First-principles data

According to GAM, a (11-20) film of RuCo2PtAl4 (about 8 Å thick ({110} on the underlying cubic axes), with Ge for the outermost Al) has a density of states within about 0.2 eV of the Fermi energy of 0.560 states/eV per atom.
At the r2SCAN meta-GGA level, W57Ta43 amorphous alloy (remark: a learned potential made the glass) shows a density of 17.41 g cm⁻³, an average atomic coordination of 12.8, an average bond length of 2.940 Å and a formation energy per atom of 0.281 eV atom⁻¹.
At the HSE06 hybrid DFT level, Nb2S3 (P21/m, No. 11) shows a mean atomic volume of 18 Å^3/atom.
At the r2SCAN+U level, Sr2FeAlO6 (P4/mmm) shows an incompressibility of 162 GPa.
According to PET-OMat-S (machine-learned potential), Mn3FeNi4 (P2/m) has an E_form of 0.0 eV atom⁻¹.
According to r2SCAN+rVV10, BaZnBi3 (Pmn21, No. 31) has a calculated band gap of 0.0 eV.
According to r2SCAN meta-GGA, HfFe4Ge6 (I-42m, No. 121) has a density of states at the Fermi level with spin-orbit coupling of 0.06 per eV per atom.
At the r2SCAN+D4 level, Bi2Ge3Se6 (Cm, No. 8) shows a density of 6.46 g cm⁻³ and an energy above the lowest-energy combination of other phases of 39 meV atom⁻¹.